First-principles data

## SrCa(O2)2 (C2), temperature: 600, bands: hse06, doping: 19
Boltzmann transport at a constant relaxation time (r2SCAN's bands fitted to HSE06's, with spin-orbit coupling) results
S (p = 10¹⁹ cm⁻³, T = 600 K, constant τ): 527 uV/K
transport effective mass at a hole density of 10¹⁹ cm⁻³ and 600 K: 2.73 m0
complexity factor at 600 K under 10¹⁹ cm⁻³ hole doping: 1.2
power factor S²σ at optimal hole doping at 600 K for a relaxation time of 10 fs: 24.9 μW/(cm K²)
(S²σ)_max for hole doping along the highest-PF axis (CRTA, τ = 10 fs, T = 600 K): 43.1 μW/(cm K²)
best-to-worst-axis S²σ ratio at 600 K, at the hole concentration that maximizes the best-axis S²σ: 3.1